We ran HSE06 hybrid DFT on calcium zirconium borate (R-3) (wavelength: 589) and found that its refractive index at 589 nm on HSE06's bands is 1.76 and its birefringence at 589 nm on HSE06's bands is 0.070.